Computed values

r2SCAN run on orthorhombic Sr4Ag3Ga in Pmm2 finished: Debye temperature from elastic constants = 172.9 K
PBEsol run on CsLiMnTe2 in I-4m2 (remark: not the ground state) finished: Debye temperature from elastic constants = 174.6 K